tetragonal TaMoN(001)/cubic TiC(100), fit 2 by r2SCAN+rVV10 -> ideal work of separation 1.58 J/m2, minimum interfacial distance 2.34 Å, contact potential difference (CPD) -1.90 eV
orthorhombic Mn3SiC in Cmcm by DFT (r2SCAN) -> mean Mn Bader volume 10.1 Å³, mean Si Bader volume 14.8 Å³, mean C Bader volume 9.4 Å³
Ba2Rh5Ge4 in Fmmm by DFT (r2SCAN) -> unscreened free-electron (Drude) plasma energy 3.09 eV, minimum Drude plasma frequency over polarization directions 1.92 eV, lowest bulk plasmon energy 12.01 eV, solar energy absorption of an opaque layer 47 %, light transmittance τ_v of a 10 nm layer 36 %, bandwidth of hyperbolic dispersion 0.00 eV
BaLa2Te4 in Cmcm by r2SCAN+rVV10 and r2SCAN -> wavenumber of the most intense infrared band 114 cm-1, integrated IR intensity (strongest peak) 535 km/mol, total IR intensity 1590 km/mol, highest polar longitudinal optical phonon frequency 176 cm-1
monoclinic ZrCu2S3 in C2/m by r2SCAN + SOC (remark: The undoped crystal's own electrons and holes change the coefficient by 10 μV/K or more up to 10¹⁸ per cm³ at 600 K and up to 10¹⁹ at 900 K, and the second set's often at heavier doping and lower temperature too. Those values, of which some even have their sign reversed, hang on the gap, and on giving electrons and holes the same relaxation time. r2SCAN usually makes a gap too narrow) -> undoped thermopower S at 600 K with relaxation time inversely proportional to the DOS -557 μV/K, undoped thermopower S at 900 K with relaxation time inversely proportional to the DOS -391 μV/K
YB2C4 in Cmmm, (021) surface by DFT (r2SCAN) -> electron work function 4.06 eV
monoclinic Nb2MgO6 in P2_1/c, evaluated at temperature T = 600 K by DFT (r2SCAN) -> κ_lat 2.7 W/m-K, lattice thermal conductivity κ_l in the absence of isotopic disorder 2.7 W/m-K, lattice thermal conductivity of a polycrystal with 100 nm grains 2.4 W/m-K, lattice contribution to the thermal diffusivity 0.86 mm²/s, ρc_v 3.17 MJ/(m³ K), heat-capacity-weighted phonon–phonon linewidth in per cent of frequency 5.8
orthorhombic SnNa2K3P3 in Cmce by r2SCAN+rVV10 -> rate of change of the band gap with pressure 134 meV/GPa, calculated ∂E_g/∂(ln V) -3.47 eV, calculated rate of change of the minimum vertical gap with the natural logarithm of volume -2.85 eV, incompressibility K 25.9 GPa
GeSi3 in P-6m2, -3% biaxial strain in the (0001) plane by SOGGA11-X -> calculated electronic band gap 2.55 eV
triclinic Al11O15N in P1, O self-interstitial by hybrid DFT (HSE06) -> (0/1-) CTL above the VBM 3.23 eV, (0/1-) CTL below the CBM 2.73 eV, (1-/2-) CTL above the VBM 3.89 eV, (1-/2-) CTL below the CBM 2.06 eV
cubic ZrMgF6 by DFT (r2SCAN) -> net magnetic moment μ 0.00 Bohr magnetons per atom
tetragonal Pd2Ti2Hf in I4/mmm by DFT (r2SCAN) -> first-neighbor distance r(Ti–Pd) 2.70 Å, first-neighbor distance r(Hf–Pd) 2.92 Å
tetragonal In6IrMg2Sc2 in P4/mmm, 193Ir Mössbauer spectroscopy by DFT (r2SCAN) -> isomeric shift of iridium referred to Ir metal -0.76 mm/s
trigonal Al3MgAs3Te in P3m1, (11-20) facet by r2SCAN+rVV10 -> surface formation energy 0.71 J/m2
Cmc21 Rb2Se3(110) on R-3m YOF(0001) by r2SCAN+rVV10 -> ideal work of separation 0.29 J/m2, minimum interfacial distance 2.76 Å, interface dipole Δ -0.31 eV
hexagonal SnAgTi6 in P-6m2 by DFT (r2SCAN) -> elastic constant C11 165 GPa, elastic constant C12 105 GPa, elastic constant C13 61.1 GPa, elastic constant C33 208 GPa, elastic constant C44 37.6 GPa